First-principles data

At the HSE06 + SOC level, the In0.1875Al0.625Ga0.1875N/InAlN (In fraction 0.1875) heterojunction, pseudomorphic on GaN(0001) shows a calculated bandgap of In0.1875Al0.625Ga0.1875N of 3.664 eV.

According to HSE06 + SOC, the AlGaN (Al fraction 0.125)/InAlN (In fraction 0.25) heterojunction, pseudomorphic on GaN(0001) has a calculated bandgap of Al0.125Ga0.875N of 3.47 eV and a calculated bandgap of In0.25Al0.75N of 3.57 eV.